Calculated properties

Compound	Space group	Functional	Formation energy [eV/atom]
Hf7SiO16	F-43m	r²SCAN	-3.6